DFT results

[DFT-PBEsol] ordered Mg0.75Cd0.25Ag (Im-3m): volume per atom = 17.8 Å³/atom
[DFT-r2SCAN] Cu2SrAs2 (I4/mmm): volume per atom = 19.0 Å³/atom
[DFT-r2SCAN] Be2LiP2 (P-3m1): calculated density = 2.07 g/cm3, energy relative to competing phases = 109 meV/atom, crystal binding energy relative to isolated atoms = 3.62 eV per atom, total DOS at the Fermi energy = 0.28 per eV per atom
[SevenNet-l3i5 (machine-learned potential)] MgGeAs2 (R-3m): formation energy from the elements = -0.11 eV per atom
[DFT-r2SCAN] Ti5La4Te3O24 (P1), neutral missing O atom (site 22 of 24), relative to the pure elements, supercell of 36 atoms (remark: doubtful: it includes the strain energy of another functional's geometry): energy of formation = 2.42 eV
[r2SCAN with spin-orbit coupling] CuLuSe2 (Pnma): VBM spin splitting (r2SCAN) = 0.000 meV, Rashba parameter at the VBM (r2SCAN) = 0.00 eV Å, r2SCAN spin splitting at the conduction band minimum = 0.000 meV, Rashba parameter at the conduction band minimum (r2SCAN) = 0.00 eV Å, valley splitting energy at the top of the valence band with the r2SCAN meta-GGA = 0.000 meV
[PBEsol+DMFT at 600 K] CuPbO2 (Imma), double counting: following, kelvin: 600: share of the density of states projected onto magnetic ions at the poorer gap edge in dynamical mean-field theory (0 if there is no gap or a wide band sets it) = 39 %
[DFT-r2SCAN] KSiBS4 (I222): calculated density = 2.06 g/cm3, energy relative to competing phases = -8 meV/atom, crystal binding energy relative to isolated atoms = 4.28 eV per atom
[DFT (LDA)] Ti2ZrHfN2 (P21), -3.6% equibiaxial strain in (010), other strain components zero: average DOS within approximately ±0.4 eV of the Fermi level = 0.510 states/eV per atom
[DFT-r2SCAN] HgPbF4 (R-3m): calculated density = 8.54 g/cm3, energy relative to competing phases = 6 meV/atom, crystal binding energy relative to isolated atoms = 3.22 eV per atom
[DFT-HSE06] LuAsO3 (Pnma): calculated energy band gap = 3.93 eV
[r2SCAN with the coupling to phonons] Be3Pt2Dy (P6/mmm): r2SCAN Sommerfeld coefficient = 6.95 mJ/(mol K²)
[PET-OMAD-S (machine-learned potential)] AlAg (I41/amd): polycrystalline shear modulus in the Voigt-Reuss-Hill approximation = 20.44 GPa, E_Hill = 57.37 GPa, C11 = 142.4 GPa, C12 = 89.24 GPa, C13 = 62.39 GPa, C33 = 177.3 GPa
[DFT-r2SCAN] Sc2BiRbO6 (R-3): net magnetization = 0.00 Bohr magnetons per atom
[DFT-r2SCAN] NbAlCaO5 (Cc): net magnetization = 0.00 Bohr magnetons per atom
[DFT-PBEsol] monoclinic ZrO2: net magnetization = 0.00 Bohr magnetons per atom